First-principles data

Q: What does HSE06 hybrid DFT give for CdPo (space group F-43m)?
A: The computed Eg^dir is 0.18 eV and the computed E_gap with SO coupling is 0.00 eV.